Simulation summary

We ran r2SCAN+rVV10 shifted to the HSE06 gap on C$_{13}$H$_{10}$BF$_{2}$N$_{3}$ (Cc) and found that its refractive index at 589 nm (at 24° from c) is 1.67, its refractive index at 589 nm (along b) is 2.83 and its refractive index at 589 nm (at 45° from a) is 3.02. When Ba1 Bi1 Cl6 Li1 (P312) is calculated with r2SCAN shifted to the HSE06 gap + spin-orbit coupling, the refractive index at 589 nm (across c) is 1.96 and the refractive index at 589 nm (along c) is 1.93. When Ca1 P1 Rb1 Se4 (P2$_{1}$/m) is calculated with r2SCAN+rVV10 shifted to the HSE06 gap, the refractive index at 589 nm (at 37° from c) is 2.27, the refractive index at 589 nm (along b) is 2.38 and the refractive index at 589 nm (at 19° from a) is 2.40. When Ca1 Co1 O8 S2 (C2/m) is calculated with r2SCAN+U shifted to the HSE06 gap, the refractive index at 589 nm (along b) is 1.65, the refractive index at 589 nm (at 22° from a) is 1.66 and the refractive index at 589 nm (at 25° from c) is 1.68.